{"formula": "VSiSb", "sg": "P4/nmm, No. 129", "xc": "r2SCAN meta-GGA", "formation energy relative to the convex hull [meV atom⁻¹]": 76, "cohesion energy [eV atom⁻¹]": 4.26, "density of states at the Fermi energy [per eV per atom]": 0.19, "unrenormalized Sommerfeld coefficient γ0 [mJ/(mol K²)]": 1.35, "mass per unit volume [g/cc]": 6.81, "DFT+SOC formation energy [eV atom⁻¹]": -0.292}
{"formula": "hcp Cr", "sg": "P63/mmc", "lab value": "Cr (bcc, Im-3m): Sommerfeld coefficient = 1.4 mJ/(mol K²)", "xc": "PBEsol+DMFT", "electronic heat capacity coefficient [mJ/(mol K²)]": 4.690}
{"formula": "Sc5Sn2As", "sg": "I4/mcm", "xc": "r2SCAN meta-GGA", "formation energy relative to the convex hull [meV atom⁻¹]": 182, "cohesion energy [eV atom⁻¹]": 4.43, "density of states at the Fermi energy [per eV per atom]": 0.79, "unrenormalized Sommerfeld coefficient γ0 [mJ/(mol K²)]": 14.80, "mass per unit volume [g/cc]": 4.99, "DFT+SOC formation energy [eV atom⁻¹]": -0.735}
{"formula": "Sc4Bi3Te", "sg": "Cmmm, No. 65", "xc": "r2SCAN+rVV10", "S_vib(50 K) [J/(mol K)]": 47.2, "S_vib(100 K) [J/(mol K)]": 126.4, "S_vib(200 K) [J/(mol K)]": 242.4, "S_vib(298 K) [J/(mol K)]": 317.6, "S_vib(600 K) [J/(mol K)]": 454.4, "S_vib(1000 K) [J/(mol K)]": 555.2}
{"formula": "GaAlSe3", "sg": "R3c, No. 161", "xc": "r2SCAN meta-GGA", "lowest q = 0 optical phonon frequency ν_opt (minus sign if imaginary) [1/cm]": 81.87, "average linear CTE at 300 K [×10⁻⁶ K⁻¹]": 11.93, "mean Gruneisen parameter ⟨γ⟩ (300 K)": 1.542, "isobaric heat capacity at 300 K [J/(mol K)]": 119.10, "entropy at 298.15 K [J/(mol K)]": 166.15}
{"formula": "HfMn2AsP", "sg": "I4mm, No. 107", "xc": "PBEsol+DMFT", "electronic heat capacity coefficient [mJ/(mol K²)]": 12.095}
{"formula": "melt-quenched amorphous Ni63B37", "xc": "r2SCAN meta-GGA", "remark": "a learned potential made the glass", "phonon contribution to the entropy at 300 K [k_B per atom]": 2.63, "ZPVE [meV atom⁻¹]": 58.7}
{"formula": "CoCu5", "sg": "P4/mmm, No. 123", "case": "+1.5% [001] uniaxial strain", "xc": "PBEsol+DMFT", "electronic heat capacity coefficient [mJ/(mol K²)]": 35.562}
{"formula": "lanthanum indate (LaInO3)", "sg": "P63cm, No. 185", "xc": "r2SCAN meta-GGA", "S_vib(50 K) [J/(mol K)]": 9.0, "S_vib(100 K) [J/(mol K)]": 32.0, "S_vib(200 K) [J/(mol K)]": 79.0, "S_vib(298 K) [J/(mol K)]": 117.5, "S_vib(600 K) [J/(mol K)]": 196.0, "S_vib(1000 K) [J/(mol K)]": 258.0}
{"formula": "VSn3Se8", "sg": "P-3m1, No. 164", "xc": "PBEsol+DMFT", "electronic heat capacity coefficient [mJ/(mol K²)]": 54.26}
{"formula": "FeSi-type osmium monosilicide (OsSi)", "sg": "P213, No. 198", "xc": "r2SCAN meta-GGA", "heat capacity at constant volume (50 K) [J/(mol K)]": 8.2, "heat capacity at constant volume (100 K) [J/(mol K)]": 21.6, "heat capacity at constant volume (200 K) [J/(mol K)]": 36.8, "heat capacity at constant volume (298 K) [J/(mol K)]": 43.0, "heat capacity at constant volume (600 K) [J/(mol K)]": 48.0, "heat capacity at constant volume (1000 K) [J/(mol K)]": 49.2}
{"formula": "Co3Ni", "sg": "P4/mmm, No. 123", "xc": "PBEsol+DMFT", "electronic heat capacity coefficient [mJ/(mol K²)]": 52.80}
{"formula": "Na2GeS3", "sg": "P21/c", "xc": "r2SCAN meta-GGA", "heat capacity at constant volume (50 K) [J/(mol K)]": 43.2, "heat capacity at constant volume (100 K) [J/(mol K)]": 87.6, "heat capacity at constant volume (200 K) [J/(mol K)]": 124.2, "heat capacity at constant volume (298 K) [J/(mol K)]": 136.8, "heat capacity at constant volume (600 K) [J/(mol K)]": 146.4, "heat capacity at constant volume (1000 K) [J/(mol K)]": 148.2}
{"formula": "glassy Al0.53Hf0.47O0.832N0.602", "xc": "r2SCAN+rVV10", "remark": "a learned potential made the glass", "phonon contribution to the entropy at 300 K [k_B per atom]": 2.02, "ZPVE [meV atom⁻¹]": 79.6}
{"formula": "La7Pt5", "sg": "C2/m, No. 12", "xc": "r2SCAN meta-GGA", "formation energy relative to the convex hull [meV atom⁻¹]": 20, "cohesion energy [eV atom⁻¹]": 5.74, "density of states at the Fermi energy [per eV per atom]": 0.75, "unrenormalized Sommerfeld coefficient γ0 [mJ/(mol K²)]": 21.1, "mass per unit volume [g/cc]": 9.07, "DFT+SOC formation energy [eV atom⁻¹]": -1.049}
{"formula": "HfRh4Zn2Si", "sg": "P4/mmm", "xc": "PBEsol+DMFT", "electronic heat capacity coefficient [mJ/(mol K²)]": 3.896}